| Crystal | Symmetry | System | Method | H adsorption energy (HSE06) [eV] | N adsorption energy (HSE06) [eV] | HSE06 adsorption energy of H relative to that of N [eV] |
|---|---|---|---|---|---|---|
| HfTi3N | Pmn21 | (010) surface | the study of adsorption in HSE06 (starting from r2SCAN's structures) | -1.22 | -2.89 | 1.68 |